Simulation summary

compound & symmetry & functional & temperature derivative of thermal pressure in the a direction at 300 K [MPa/K] & temperature derivative of thermal pressure in the b direction at 300 K [MPa/K] & thermal pressure coefficient along the c axis at 300 K [MPa/K] \\
\hline
Ti2Ge3Si & Pmma & r2SCAN meta-GGA & 4.2 & 4.2 & 3.1 \\
Ta₅N₆ & P6₃/mcm, No. 193 & r2SCAN meta-GGA & 5.2 & 5.2 & 5.0 \\
scheelite-type LuVO4 & I41/a & r2SCAN meta-GGA & 3.1 & 3.1 & 3.4 \\
SrGe₄O₉ & P321, No. 150 & r2SCAN meta-GGA & 1.7 & 1.7 & 1.8 \\